DFT results

Task: estimate the HSE06 + spin-orbit coupling result for ZnTe/Al0.0625Ga0.9375Sb on InAs(110) (remark: this method failed a lab check: barrier for electrons).
Answer: electron barrier from the first layer into the second -0.530 eV

Q: What does DFT (r2SCAN) give for Ti2NbC in C2/m?
A: The interband ε2 (0.5 eV) is 66, the interband ε2 (0.75 eV) is 38, the interband ε2 (1 eV) is 32, the interband ε2 (1.25 eV) is 30, the interband ε2 (1.5 eV) is 24 and the interband ε2 (2 eV) is 20.

Task: estimate the PET-OMat-S (machine-learned potential) result for ScInN2 in P2/m.
Answer: lowest optical phonon at the zone centre (negative if imaginary) 103.0 cm⁻¹

Q: What does DFT (r2SCAN) give for FrNp2O7 in P2/m?
A: The nearest neighbours (Np–O) is 1.80 Å and the nearest neighbours (Fr–O) is 3.20 Å.

Task: estimate the r²SCAN+rVV10 result for C14H14Cl4O in P-1.
Answer: energy above hull 161 meV/atom, cohesive energy 4.69 eV/atom and density 1.75 g/cm³

Task: estimate the DFT (r2SCAN) result for GeO2 in Ia-3d.
Answer: calculated band gap 3.66 eV
In experiments on GeO2 (amorphous), the optical gap is 5.6 eV (absorption edge, fused glass).

Q: What does DFT (r2SCAN) give for Gd3InO6 in Cmc2_1?
A: The rms displacement along one axis at 298 K (Gd) is 0.067 Å, the rms displacement along one axis at 298 K (In) is 0.080 Å and the rms displacement along one axis at 298 K (O) is 0.082 Å.

Task: estimate the hybrid DFT (HSE06) result for CuMoO4 in C2/c.
Answer: mean altermagnetic splitting in HSE06 0.043 eV

Q: What does PBEsol+DMFT at 600 K with a fixed double counting give for CoNiSi in Pnma?
A: The magnetic ions' share of the states at the poorer edge of the gap by DMFT, taken as 0 if there is no gap or a wide band sets it is 0.00 %.

Task: estimate the r²SCAN+rVV10 result for TaOBr2Cl in C2/m.
Answer: volume 24.7 Å³/atom

Task: estimate the r²SCAN+rVV10 result for the tetragonal TaP (001)/TaN (10-11) (P-62m) interface.
Answer: shortest distance across 2.04 Å and contact potential 0.47 eV

Task: estimate the r²SCAN+rVV10 with HSE06 band edges result for Se on Te's site in Sb2TeSe2 in R3m (in the growth that favours it most).
Answer: formation energy with Fermi level at valence band top (charge 0) 0.10 eV